With DFT-PBE, we obtain for Cr3Fe3Sn2 in Amm2 (remark: another spin order may be lower) a magnetic moment of 6.88 μB/formula unit.
With r²SCAN+rVV10, we obtain for K2CuFeBr6 in P21/c a magnetic moment of 0.00 μB/formula unit.
Calculations on Cd4Fe6MoO16 in C2 with PBE+U yield a magnetic moment of 0.00 μB/formula unit.
With DFT-r2SCAN, we obtain for Mn2Ni3Sn2 in P-4m2 a magnetic moment of 8.34 μB/formula unit.
With r²SCAN+D4, we obtain for Zr2CCl2 in P-3m1 a magnetic moment of 0.00 μB/formula unit.
With HSEsol, we obtain for BaSiTeO6 in P312 a magnetic moment of 0.00 μB/formula unit.
With DFT-r2SCAN, we obtain for TiTa3Mn4 in P4/mmm a magnetic moment of 0.46 μB/formula unit.
With r²SCAN+U+rVV10, we obtain for BiTiO3 in Fd-3m a magnetic moment of 0.00 μB/formula unit.
Calculations on Pd6Ag3Sn in P2/m with DFT-r2SCAN yield a magnetic moment of 0.00 μB/formula unit.
Calculations on YPtBr in P-3m1 with DFT-r2SCAN yield a magnetic moment of 0.00 μB/formula unit.
With DFT-PBEsol, we obtain for Ti3Cr2N5 in C2/m (remark: another spin order may be lower) a magnetic moment of 3.77 μB/formula unit.
With DFT-HSE06, we obtain for TmFeO3 in Pnma (remark: 4f moments left out) a magnetic moment of 0.00 μB/formula unit.
With DFT-r2SCAN, we obtain for SbB2O2F5 in P-1 a magnetic moment of 0.00 μB/formula unit.
Calculations on MgNiO2 in P4/mmm with r²SCAN+U yield a magnetic moment of 0.00 μB/formula unit.
With DFT-r2SCAN, we obtain for LaFe3Ni2 in P6/mmm a magnetic moment of 8.64 μB/formula unit.
Calculations on Mg7PdSc16O32 in P-43m with r²SCAN0 (remark: the magnetic order is undecided) yield a magnetic moment of 2.00 μB/formula unit.
With r²SCAN+rVV10, we obtain for BaZn2(AsO4)2 in P21/c a magnetic moment of 0.00 μB/formula unit.
With rev-vdW-DF2, we obtain for Nb2Au in P4/nmm a magnetic moment of 0.00 μB/formula unit.
Calculations on MnCrHf4Nb2N6 in P4mm with DFT-r2SCAN (remark: the magnetic order is undecided) yield a magnetic moment of 0.00 μB/formula unit.
With DFT-PBEsol, we obtain for Ti5TaCo6 in Cmmm (remark: doubtful: two programs disagree under PBEsol) a magnetic moment of 4.37 μB/formula unit.
Calculations on Er2Ge2O7 in Fd-3m with DFT-HSE06 (remark: 4f moments left out) yield a magnetic moment of 0.00 μB/formula unit.
Calculations on MnBi2Se4 in R-3m with rev-vdW-DF2 (remark: other calculations of this phase find no net moment) yield a magnetic moment of 5.00 μB/formula unit.
Calculations on AlRhO4 in I41md with DFT-r2SCAN yield a magnetic moment of 0.00 μB/formula unit.
Calculations on magnesiocoulsonite (MgV2O4) with PBE+U (remark: not the ground state) yield a magnetic moment of 4.00 μB/formula unit.